BiAlO<sub>3</sub> [P2<sub>1</sub>/c, no. 14]
functional: r²SCAN
r2SCAN gap without the coupling: 3.41 eV

Cd<sub>4</sub>ZnSe<sub>5</sub> [R3m, no. 160]
functional: r²SCAN
r2SCAN gap without the coupling: 1.10 eV

Sr<sub>2</sub>CdAsP [Cmc2<sub>1</sub>, no. 36]
functional: r²SCAN
r2SCAN gap without the coupling: 1.21 eV

PbIBr [Pnma]
functional: r²SCAN
r2SCAN gap without the coupling: 2.88 eV

K<sub>2</sub>Tc<sub>3</sub>Se<sub>6</sub> [C2/c, no. 15]
functional: r²SCAN
r2SCAN gap without the coupling: 1.16 eV

AsTeS<sub>2</sub> [P1, no. 1]
functional: r²SCAN
r2SCAN gap without the coupling: 1.05 eV

C8H14NO7V [P-1]
functional: r²SCAN
r2SCAN gap without the coupling: 2.31 eV

InCSO<sub>3</sub>F<sub>3</sub> [P-1, no. 2]
functional: r²SCAN
r2SCAN gap without the coupling: 4.26 eV

Cs3Rb4AgF8 [C2/m]
functional: r²SCAN
r2SCAN gap without the coupling: 3.53 eV

InSbBr<sub>6</sub> [C2, no. 5]
functional: r²SCAN
r2SCAN gap without the coupling: 2.42 eV

Al<sub>4</sub>GeS<sub>4</sub> [Pa-3, no. 205]
functional: r²SCAN
r2SCAN gap without the coupling: 3.17 eV

KNa<sub>2</sub>AuO<sub>2</sub> [Pnnm, no. 58]
functional: r²SCAN
r2SCAN gap without the coupling: 2.57 eV